{"formula": "Ga41V8 (R-3, Z = 3, single crystal, hexagonal axes, X-ray diffraction)", "source": "measured", "cell volume": "2506 Å³, or 17.04 Å³ per atom"}